Computed values

According to HSE12, cubic perovskite strontium ferrate(IV) has a lowest q = 0 optical phonon frequency ν$_{opt}$ (minus sign if imaginary) of 165.2 cm-1.
According to r²SCAN+U, Cu$_{2}$FeGa$_{3}$O$_{8}$ (space group #12) has a ρ$_{calc}$ of 5.97 g/cm3.
At the r²SCAN+rVV10 with HSE06 band edges level, the Si$_{\mathrm{P}}$ defect in NaP$_{15}$ (space group #2) (site 2i at 0.34 0.69 0.93) (remark: further charges may be stable) shows a PL FWHM (300 K, electron capture, initial charge 0) of 0.29 eV.
At the DFT (r2SCAN) level, LiAcPt$_{2}$Ge$_{2}$ (space group #164) shows a reflectance at a wavelength of 450 nm of 38 %, a reflectance at a wavelength of 550 nm of 53 %, a reflectance at a wavelength of 633 nm of 59 % and a reflectance at a wavelength of 650 nm of 59 %.
At the r²SCAN+rVV10 level, Rb$_{2}$CoS$_{2}$ (space group #72) shows a largest magnetic moment from the spin density integrated over an atomic sphere of 2.26 μ_B.
According to r²SCAN+SOC, electrons in the conduction band of Ag$_{2}$MgSnTe$_{4}$ (space group #82) (remark: The undoped crystal's own electrons and holes change the coefficient by 10 μV/K or more up to 10¹⁸ per cm³ at 600 K and up to 10¹⁹ at 900 K, and the second set's often at heavier doping and lower temperature too. Those values hang on the gap, and on giving electrons and holes the same relaxation time. r2SCAN usually makes a gap too narrow. HSE06 gives these bands a gap of 0.89 eV) has a thermopower at 300 K for a doping level of 1e+18 cm⁻³ of -292 uV/K, a thermopower at 300 K for a doping level of 1e+19 cm⁻³ of -170 uV/K, a thermopower at 300 K for a doping level of 1e+20 cm⁻³ of -74 uV/K and a thermopower at 300 K for a doping level of 1e+21 cm⁻³ of -28 uV/K.
According to DFT (r2SCAN), Li$_{2}$CuP$_{2}$O$_{7}$ (lithium copper pyrophosphate) (space group #15) has an RMS atomic displacement (Li, a axis, 298 K) of 0.096 angstrom, a Li rms displacement from equilibrium along b, ⟨u_b²⟩^(1/2), at 298 K of 0.118 angstrom, a u$_{rms}$ of Li along c at 298 K of 0.125 angstrom, an RMS atomic displacement (Cu, a axis, 298 K) of 0.081 angstrom, a Cu rms displacement from equilibrium along b, ⟨u_b²⟩^(1/2), at 298 K of 0.111 angstrom and a u$_{rms}$ of Cu along c at 298 K of 0.105 angstrom.
According to r²SCAN+rVV10, Rb$_{4}$YNp$_{3}$S$_{8}$ (space group #166) has a density of states effective mass for electrons of 0.66 m₀, an electron effective density of states (Nc) at 300 K of 1.4e+19 cm^-3, a separation between the lowest conduction band and the next one of the same spin of 0.00 eV, an absolute energy difference between the majority- and minority-spin conduction band edges of 0.36 eV, a hole effective mass of 1.5 m₀ and a hole density-of-states effective mass of 2.0 m₀.
According to r²SCAN+rVV10, C$_{13}$H$_{11}$NSSe (space group #2) has a mean net atomic charge of C from Bader analysis of 0.00 e, a mean net atomic charge of N from Bader analysis of -1.29 e, a mean net atomic charge of Se from Bader analysis of 0.25 e and a mean net atomic charge of S from Bader analysis of 0.13 e.
According to DFT (r2SCAN), Nb3Rh2Ir (space group P4/mmm) has an unscreened plasma energy of the conduction electrons of 7.32 eV, a smallest principal value of unscreened ħω_p of 6.96 eV, a lowest volume plasmon energy E$_{p}$ of 12.37 eV, a solar absorptivity of the opaque material of 34 %, a visible light transmittance of a 10 nm film of 12 % and a spectral extent of optical hyperbolicity of 0.00 eV.
According to r²SCAN+rVV10 with HSE06 band edges, P vacancy in Ge2P2S6 (space group Pc) (site 2a at 0.83 0.14 0.23, in the growth that favours it most) (remark: further charges may be stable) has a formation energy (charge -3, Fermi level at VBM) of 6.49 eV.
According to r²SCAN on a learned potential's paths, Vac$_{\mathrm{Ba}}$ migration in BaNb$_{2}$O$_{6}$ (barium metaniobate) (space group #55) (ion charge: 2, path: the easiest) has a migration energy ΔE$_{m}$ of 3.26 eV.
At the r²SCAN with HSE06 band edges level, the N$_{\mathrm{S}}$ defect in chalcopyrite silver indium sulfide (space group #122) shows a zero-phonon line (ZPL) for hole capture at q = -1 of 0.75 eV, a lattice relaxation energy for hole capture by the -1 charge state of 0.16 eV, an emission peak energy for radiative hole capture in charge state -1 of 0.59 eV and an emission FWHM at 300 K for hole capture in charge state -1 of 0.21 eV.
According to DFT (PBEsol), MgZrCo$_{4}$ (space group #216) has a ΔH$_{f}$ of -0.24 eV/atom.
At the DFT (r2SCAN) level, Hf$_{4}$AgIn$_{5}$ (space group #123) shows an average interband ε₂ between 800 and 2500 nm of 22.
According to r²SCAN+U, Na$_{2}$TiCl$_{4}$ (space group #55) has a stiffness matrix element C$_{11}$ of 50.3 GPa, a stiffness matrix element C$_{12}$ of 21.8 GPa, a stiffness matrix element C$_{13}$ of 18.1 GPa, a stiffness matrix element C$_{22}$ of 39.6 GPa, a stiffness matrix element C$_{23}$ of 19.9 GPa and a stiffness matrix element C$_{33}$ of 49.2 GPa.
According to r²SCAN+U, MgTi$_{2}$O$_{4}$ (space group #88) has a magnetization M of 0.00 μ_B/atom.
According to DFT (r2SCAN), GdGa$_{2}$ (space group #191) has a Drude plasma energy ħΩ_p of 4.12 eV, an rms band velocity at the Fermi level of 6.19 ×10⁵ m/s, a λ × ρ$_{0}$ of 18.7 ×10⁻¹⁶ Ω m², a smallest intraband plasma frequency of 3.74 eV, a maximum plasma frequency of 4.29 eV and a product of resistivity and electron mean free path along the most favourable axis of 17.9 ×10⁻¹⁶ Ω m².
According to optB86b-vdW, Zn$_{6}$SeTe$_{5}$ (space group #115) (remark: doubtful: it includes the strain energy of another functional's geometry) has a ΔH$_{f}$ of -0.44 eV/atom.
According to DFT (PBEsol), MnGaGe (space group #129) has an intrinsic resistivity at 300 K of 88.0 μΩ cm.
According to r²SCAN+rVV10, CsSc$_{2}$Cl$_{7}$ (space group #11) has a V$_{zz}$(Cs) of -2.01 ×10²¹ V/m², an asymmetry parameter η of the Cs EFG tensor of 0.41, a magnitude of the Cs quadrupole coupling constant of 0.167 MHz, a highest pure quadrupole resonance frequency of cesium of 0.035 MHz, a V$_{zz}$(Sc) of -2.60 ×10²¹ V/m² and an asymmetry parameter η of the Sc EFG tensor of 0.38.
At the OFR2 level, Sc$_{2}$Ru$_{3}$Sn (space group #65) shows a ΔH$_{f}$ of -0.49 eV/atom.
At the r²SCAN+U level, TlW$_{2}$MoO$_{8}$ (space group #164) shows an absolute local spin moment on Mo including SOC of 1.69 μ_B.
According to DFT (r2SCAN), VIrSi (space group #216) has a convex hull distance ΔE$_{hull}$ of 62 meV per atom, an E$_{coh}$ of 6.23 eV/atom, a ρ$_{calc}$ of 9.67 g/cm3 and a formation enthalpy with spin-orbit coupling of -0.735 eV/atom.